First-principles data

Formula, Symmetry, Case, Functional, Remark, Result
MgZr4Te8, "C2/m, No. 12", -, r2SCAN+rVV10, -, elastic constant C11 91.4 GPa; elastic constant C12 24.6 GPa; elastic constant C13 19.3 GPa; elastic constant C22 90.5 GPa; elastic constant C23 20.2 GPa; elastic constant C33 57.8 GPa
Pt(100)–1L Bi2Se3 interface, -, -, r2SCAN+rVV10, the sheet didn't stay whole, rigid work of separation 2.368 J/m2; interlayer spacing at the contact 2.112 angstrom; WF of the contact 5.786 eV; vacuum level with the sheet relative to that without it -0.752 eV
K2AgBr4, "P4/mmm, No. 123", -, r2SCAN+rVV10 shifted to the HSE06 gap, -, refractive index at 589 nm (E ⊥ c) 1.98; refractive index for 589 nm light polarised parallel to the c-axis 1.67
Au(111)/ZnO(11-20) interface, -, -, r2SCAN+rVV10, this method failed a lab check: work of separation, work of separation 1.12 J/m2
Zr3NbSn2C2, "P3m1, No. 156", -, r²SCAN, -, shear modulus of elasticity 80.9 GPa; elastic modulus (E) 204 GPa; Poisson ratio (ν) 0.26; ρ 7.48 g/cm³; incompressibility K 143 GPa; universal elastic anisotropy index 0.18
SrZnO2, "Pna21, No. 33", free carriers (electrons), r2SCAN with spin–orbit coupling, -, S at carrier concentration 1e+18 cm⁻³ and T = 900 K -506 μV/K; S at carrier concentration 1e+19 cm⁻³ and T = 900 K -310 μV/K; S at carrier concentration 1e+20 cm⁻³ and T = 900 K -134 μV/K
La4Si2O7Se3, "I41/amd, No. 141", "Si-site vacancy, in the growth limit that most favours this defect", r2SCAN with HSE06 band edges, further charges may be stable, formation energy at the VBM for charge state -2 6.58 eV; formation energy at the VBM for charge state -4 9.04 eV
Ag2Ge3, P63/mmc, -, r²SCAN, doubtful: it relaxed to a cell whose proportions differ from the given one's by over 8%, electronic density of states near the Fermi level (within about 0.2 eV) 0.433 states/eV per atom
Bi2Te3-type In2Te3, "R-3m, No. 166", -, r2SCAN with spin–orbit coupling, "The undoped crystal's own electrons and holes change the coefficient by 10 μV/K or more up to 10²¹ per cm³ at 300 K, up to 10²¹ at 600 K and up to 10²¹ at 900 K, and the second set's often at heavier doping and lower temperature too. Those values hang on the overlap, and on giving electrons and holes the same relaxation time. r2SCAN can close a real gap. HSE06 gives these bands no gap", intrinsic thermopower at 600 K with a scattering rate proportional to the density of states -3 μV/K; intrinsic thermopower at 900 K with a scattering rate proportional to the density of states -18 μV/K
amorphous Al2O3, -, "Co on Al's site, mean over sites", HSE, this method failed its lab check; a learned potential made the glass; often metastable, double acceptor level (-/2-) above E_v 5.57 eV; double acceptor level (-/2-) below E_c -0.10 eV
CoV3O8, P1, -, r2SCAN+U, -, number of 3d electrons per cobalt atom in filled states 7.1; mean energy of the filled cobalt 3d states measured from the valence band edge -3.73 eV; number of 3d electrons per vanadium atom in filled states 2.9; mean energy of the filled vanadium 3d states measured from the valence band edge -5.01 eV; number of 2p electrons per oxygen atom in filled states 4.8; mean energy of the filled oxygen 2p states measured from the valence band edge -4.36 eV
Sr2ZnO3, C2/c, -, r²SCAN, -, shear modulus of elasticity 46.1 GPa; elastic modulus (E) 118 GPa; Poisson ratio (ν) 0.28; ρ 5.30 g/cm³; incompressibility K 84.7 GPa; universal elastic anisotropy index 0.99
C13H19Cl2NO, "P-1, No. 2", -, r2SCAN with spin–orbit coupling, -, valence-band spin splitting 0.00 meV; VB spin-splitting coefficient α 0.00 eV Å; spin splitting of the conduction band 0.00 meV; k-linear conduction-band spin-splitting coefficient 0.00 eV Å
HfZrPtS6, "P3m1, No. 156", -, r2SCAN+rVV10, -, hole effective mass (harmonic mean over directions) 1.001 m₀
La2TiVO6, "P21/c, No. 14", -, r2SCAN+U, -, net spin moment 0.0 Bohr magnetons per atom
perovskite SmCrO3, -, -, HSE, 4f levels left out, calculated band-gap energy 4.4 eV